Simulation summary

Q: What does DFT (r2SCAN) give for Mg8PdCu2 (space group C2/m)?
A: The electronic density of states at the Fermi level N(E$_F$) is 0.33 per eV per atom.